Computed values

r2SCAN gives tetragonal Fe2CoB2 in #127 a cell volume V of 86.50 Å³ and a number of atoms in the cell of 10.
PBEsol+D3 predicts that orthorhombic Cs2GeP2 in #72 has a unit cell volume (Z = 4) of 644.3 Å³ and a volume per atom of 32.21 Å³.